Calculated properties

| compound | symmetry | system | theory | remark | result |
|---|---|---|---|---|---|
| gallium aluminum nitride Ga3AlN4 | #8 | Al-site vacancy | r2SCAN with HSE06 band edges | - | zero-phonon line for electron capture in charge state 0 2.05 eV; Franck-Condon shift d_FC for capture of an electron by a center of charge 0 0.35 eV; mean phonon energy ħω for electron capture at q = 0 62 meV; lower bound to the Huang-Rhys S factor for electron capture at a centre in charge state 0 5.6; classical barrier for nonradiative electron capture in the 0 charge state 2.09 eV; free-to-bound emission peak (radiative electron capture, initial q = 0) 1.71 eV |
| β-SnB4O7 | - | N-on-O substitution, 4b site (0.22, 0.87, 0.27) | r2SCAN with HSE06 band edges | further charges may be stable | zero-phonon line for electron capture in charge state 0 3.66 eV; Franck-Condon shift d_FC for capture of an electron by a center of charge 0 1.24 eV; mean phonon energy ħω for electron capture at q = 0 112 meV; classical barrier for nonradiative electron capture in the 0 charge state 1.19 eV; free-to-bound emission peak (radiative electron capture, initial q = 0) 2.43 eV; PL FWHM (300 K, electron capture, initial charge 0) 0.89 eV |
| AgNb(PO4)2 | C2/m | N on O's site, site 8j at 0.08 0.26 0.67 | r2SCAN with HSE06 band edges | further charges may be stable | zero-phonon line for electron capture in charge state 0 1.83 eV; Franck-Condon shift d_FC for capture of an electron by a center of charge 0 0.84 eV; mean phonon energy ħω for electron capture at q = 0 77 meV; classical barrier for nonradiative electron capture in the 0 charge state 0.29 eV; free-to-bound emission peak (radiative electron capture, initial q = 0) 0.99 eV; PL FWHM (300 K, electron capture, initial charge 0) 0.63 eV |
| magnesium titanium oxide Mg6TiO8 | #225 | Li-on-Mg substitution | r2SCAN with HSE06 band edges | further charges may be stable | zero-phonon line for electron capture in charge state 0 4.20 eV; Franck-Condon shift d_FC for capture of an electron by a center of charge 0 1.35 eV; mean phonon energy ħω for electron capture at q = 0 65 meV; lower bound to the Huang-Rhys S factor for electron capture at a centre in charge state 0 20.7; classical barrier for nonradiative electron capture in the 0 charge state 1.50 eV; free-to-bound emission peak (radiative electron capture, initial q = 0) 2.85 eV |